Simulation summary

At the r2SCAN+rVV10, harmonic level, rhombohedral AgInSe2 in R3m (element: Ag) shows a ratio of the frequencies just above and just below the lowest phonon gap in r2SCAN (1 for a gapless spectrum) of 1.11, a zero-point energy (ZPE) calculated with r2SCAN of 20.6 meV/atom, a harmonic vibrational entropy at 298 K from r2SCAN of 186.4 J/(mol K), an average vibrational frequency of Ag (r2SCAN) of 60 cm-1, a mean force constant of Ag (r2SCAN) of 40 N/m and a 1D u_rms(Ag) at 0 K (r2SCAN) of 0.0676 angstrom.
According to PBEsol+DMFT at 600 K with a fixed double counting, NiCoS4 in P21/c has a magnetic-ion share of the DMFT DOS at the gap edge where that share is smaller (0 if gapless or if a wide band sets the gap) of 0.00 % and an electronic heat capacity coefficient by DMFT of 25.92 mJ/(mol K²).
According to self-consistent phonons (a learned potential corrected by r2SCAN, on DFT's structure as the potential relaxed it when warm), orthorhombic Sc2ZnN in Cmcm (temperature: 300) has a lattice vibrational entropy at T = 300 K (SCPH, ML force field corrected to r2SCAN) of 96.8 J/(mol K), a lowest temperature of dynamical stability from SCPH with an r2SCAN-corrected MLIP of 0.0 K and a SCPH anharmonicity σ at T = 300 K excluding zero-point fluctuations (interatomic potential corrected to the r2SCAN level) of 0.17.
According to PBEsol+DMFT, trigonal HfVS3Te in P3m1 (-3% biaxial strain in the (0001) plane) has a γ of 24.318 mJ/(mol K²).
According to r2SCAN+rVV10, rhombohedral YbPb2P2 in R-3m has a convex hull distance ΔE_hull of 0.0 meV/atom, an atomization energy per atom of 3.76 eV atom⁻¹, an electronic density of states at the Fermi level N(EF) of 0.14 per eV per atom, an unrenormalized Sommerfeld coefficient γ0 of 1.70 mJ/(mol K²), a ρ_calc of 8.20 g/cc and a spin-orbit-corrected formation energy per atom of -0.605 eV atom⁻¹.
According to PBEsol+DMFT, orthorhombic CrB has a γ of 4.100 mJ/(mol K²).
According to DFT (r2SCAN), V3Mn8In in P3m1 has a convex hull distance ΔE_hull of 189 meV/atom, an atomization energy per atom of 3.46 eV atom⁻¹, an electronic density of states at the Fermi level N(EF) of 0.76 per eV per atom, an unrenormalized Sommerfeld coefficient γ0 of 21.4 mJ/(mol K²) and a ρ_calc of 6.76 g/cc.
According to DFT (r2SCAN), hexagonal CsBr in P6_3/mmc (started as P63/mmc) has a S at 298.15 K of 116.22 J/(mol K). Experiment gives CsBr (Pm-3m) a standard entropy of 113.05 J/(mol K) (298 K).
According to r2SCAN+rVV10, amorphous silicon zirconium oxynitride (Si0.76Zr0.24O1.333N0.444) (remark: a learned potential made the glass) has a lattice vibrational entropy at 300 K of 1.71 k_B per atom and a zero-point energy per atom of 97.7 meV/atom.
At the PBEsol+DMFT level, B19 NbPt shows a γ of 3.988 mJ/(mol K²).
According to DFT (r2SCAN), MgHfZr2 in R-3m has a convex hull distance ΔE_hull of 82 meV/atom, an atomization energy per atom of 4.81 eV atom⁻¹, an electronic density of states at the Fermi level N(EF) of 1.05 per eV per atom, an unrenormalized Sommerfeld coefficient γ0 of 9.96 mJ/(mol K²), a ρ_calc of 6.92 g/cc and a spin-orbit-corrected formation energy per atom of 0.054 eV atom⁻¹.
At the PBEsol+DMFT level, rhombohedral NiTe in R-3m shows a γ of 3.038 mJ/(mol K²).
According to PBEsol+DMFT, tetragonal TaMoN in P4/nmm has a γ of 1.794 mJ/(mol K²).
At the DFT (r2SCAN) level, tetragonal Ti4Zn3In in P4/mmm shows a convex hull distance ΔE_hull of 0.0 meV/atom, an atomization energy per atom of 3.47 eV atom⁻¹, an electronic density of states at the Fermi level N(EF) of 0.35 per eV per atom, an unrenormalized Sommerfeld coefficient γ0 of 6.48 mJ/(mol K²) and a ρ_calc of 6.38 g/cc.
According to PBEsol+DMFT, tetragonal ordered W0.8Mo0.2 in I4/m has a γ of 1.138 mJ/(mol K²).
According to DFT (r2SCAN), rhombohedral Ca3HfTa3N8 in R-3m has a convex hull distance ΔE_hull of 58 meV/atom, an atomization energy per atom of 6.46 eV atom⁻¹, an electronic density of states at the Fermi level N(EF) of 0.15 per eV per atom, an unrenormalized Sommerfeld coefficient γ0 of 5.2 mJ/(mol K²), a ρ_calc of 8.21 g/cc and a spin-orbit-corrected formation energy per atom of -1.466 eV atom⁻¹.
According to DFT (r2SCAN), cubic HfCoRhAl in F-43m has a convex hull distance ΔE_hull of 1 meV/atom, an atomization energy per atom of 5.85 eV atom⁻¹, an electronic density of states at the Fermi level N(EF) of 0.28 per eV per atom, an unrenormalized Sommerfeld coefficient γ0 of 2.68 mJ/(mol K²), a ρ_calc of 10.41 g/cc and a spin-orbit-corrected formation energy per atom of -0.826 eV atom⁻¹.
At the DFT (r2SCAN) level, orthorhombic RbRuOsO6 in Imma shows a convex hull distance ΔE_hull of 26 meV/atom, an atomization energy per atom of 4.88 eV atom⁻¹, an electronic density of states at the Fermi level N(EF) of 0.22 per eV per atom, an unrenormalized Sommerfeld coefficient γ0 of 4.59 mJ/(mol K²), a ρ_calc of 6.09 g/cc and a spin-orbit-corrected formation energy per atom of -1.308 eV atom⁻¹.
At the DFT (r2SCAN) level, monoclinic Sr2BiHfO6 in P2_1/c shows a convex hull distance ΔE_hull of 62 meV/atom, an atomization energy per atom of 5.69 eV atom⁻¹, an electronic density of states at the Fermi level N(EF) of 0.28 per eV per atom, an unrenormalized Sommerfeld coefficient γ0 of 6.7 mJ/(mol K²), a ρ_calc of 7.50 g/cc and a spin-orbit-corrected formation energy per atom of -2.710 eV atom⁻¹.
According to DFT (r2SCAN), hexagonal Sc3AuGa5 in P-62m has a convex hull distance ΔE_hull of 7 meV/atom, an atomization energy per atom of 3.99 eV atom⁻¹, an electronic density of states at the Fermi level N(EF) of 0.33 per eV per atom, an unrenormalized Sommerfeld coefficient γ0 of 7.02 mJ/(mol K²), a ρ_calc of 7.08 g/cc and a spin-orbit-corrected formation energy per atom of -0.700 eV atom⁻¹.
At the DFT (r2SCAN) level, Sc3Co8Al in R3m shows a convex hull distance ΔE_hull of 24 meV/atom, an atomization energy per atom of 4.73 eV atom⁻¹, an electronic density of states at the Fermi level N(EF) of 1.05 per eV per atom, an unrenormalized Sommerfeld coefficient γ0 of 29.6 mJ/(mol K²) and a ρ_calc of 6.56 g/cc.
According to DFT-PBEsol, monoclinic GaB3P4 in Cm has an isotropically averaged linear thermal expansion coefficient (TEC) at 300 K of 3.145 ppm/K, a Grüneisen parameter at 300 K of 0.609, an isobaric heat capacity at 300 K of 137.92 J/(mol K) and a S at 298.15 K of 116.40 J/(mol K).
According to PBEsol+DMFT at 600 K with a fixed double counting, YThFe4B4 in P4/mmm (double counting: fixed, bands: pbesol, kelvin: 600) has a magnetic-ion share of the DMFT DOS at the gap edge where that share is smaller (0 if gapless or if a wide band sets the gap) of 0.00 % and an electronic heat capacity coefficient by DMFT of 61 mJ/(mol K²).
According to DFT (r2SCAN), tetragonal TiNbPt14 in P4/mmm has a convex hull distance ΔE_hull of 37 meV/atom, an atomization energy per atom of 6.12 eV atom⁻¹, an electronic density of states at the Fermi level N(EF) of 0.89 per eV per atom, an unrenormalized Sommerfeld coefficient γ0 of 33.6 mJ/(mol K²), a ρ_calc of 19.45 g/cc and a spin-orbit-corrected formation energy per atom of -0.433 eV atom⁻¹.
At the DFT (r2SCAN) level, amorphous Co79P21 (remark: a learned potential made the glass) shows a lattice vibrational entropy at 300 K of 3.39 k_B per atom and a zero-point energy per atom of 40.6 meV/atom.
According to r2SCAN+rVV10, orthorhombic AgBi3 in Imm2 has a convex hull distance ΔE_hull of 164 meV/atom, an atomization energy per atom of 2.54 eV atom⁻¹, an electronic density of states at the Fermi level N(EF) of 0.43 per eV per atom, an unrenormalized Sommerfeld coefficient γ0 of 4.04 mJ/(mol K²), a ρ_calc of 10.61 g/cc and a spin-orbit-corrected formation energy per atom of 0.170 eV atom⁻¹.
At the PBEsol+DMFT level, orthorhombic PdNiAuIn in Pmmm (-2% biaxial strain in the (001) plane) (remark: doubtful: the k-mesh, or the interpolation on it, may be too coarse) shows a γ of 3.896 mJ/(mol K²).
At the DFT (r2SCAN) level, tetragonal V2CuSn in P4/mmm shows a convex hull distance ΔE_hull of 30 meV/atom, an atomization energy per atom of 4.22 eV atom⁻¹, an electronic density of states at the Fermi level N(EF) of 0.39 per eV per atom, an unrenormalized Sommerfeld coefficient γ0 of 3.64 mJ/(mol K²), a ρ_calc of 7.72 g/cc and a spin-orbit-corrected formation energy per atom of -0.097 eV atom⁻¹.
At the r2SCAN+DMFT at 600 K with a fixed double counting level, Y2Co3P4 in Cmce (double counting: fixed, bands: r2scan, kelvin: 600) shows a magnetic-ion share of the DMFT DOS at the gap edge where that share is smaller (0 if gapless or if a wide band sets the gap) of 0.00 % and an electronic heat capacity coefficient by DMFT of 23.94 mJ/(mol K²).
At the DFT (r2SCAN) level, hexagonal ordered Ba0.5Ca0.5GaSi in P6_3/mmc shows a convex hull distance ΔE_hull of 1 meV/atom, an atomization energy per atom of 3.73 eV atom⁻¹, an electronic density of states at the Fermi level N(EF) of 0.47 per eV per atom, an unrenormalized Sommerfeld coefficient γ0 of 3.30 mJ/(mol K²) and a ρ_calc of 4.31 g/cc.
At the DFT (r2SCAN) level, orthorhombic Fe5Ir in Cmmm shows a convex hull distance ΔE_hull of 7 meV/atom, an atomization energy per atom of 5.19 eV atom⁻¹, an electronic density of states at the Fermi level N(EF) of 0.55 per eV per atom, an unrenormalized Sommerfeld coefficient γ0 of 7.74 mJ/(mol K²), a ρ_calc of 10.53 g/cc and a spin-orbit-corrected formation energy per atom of -0.113 eV atom⁻¹.
According to DFT (r2SCAN), orthorhombic Sc6Pt5Zn in Immm has a convex hull distance ΔE_hull of 6 meV/atom, an atomization energy per atom of 5.68 eV atom⁻¹, an electronic density of states at the Fermi level N(EF) of 0.57 per eV per atom, an unrenormalized Sommerfeld coefficient γ0 of 16.0 mJ/(mol K²), a ρ_calc of 10.18 g/cc and a spin-orbit-corrected formation energy per atom of -1.156 eV atom⁻¹.